Simulation summary

[r²SCAN+D3(BJ)] Sn3Se4Te2 (P-3m1), +1.6% uniaxial strain along [11-20], other dimensions held: calculated band gap = 0.0 eV
[HSE06] trigonal Cs₃ICl₂ (P3̄m1, #164): calculated band gap = 5.0 eV